Within r2SCAN, the La3Ge2Si(010) surface in Cmcm, No. 63 is found to have a r2SCAN molecular adsorption energy of N2 of -1.09 eV.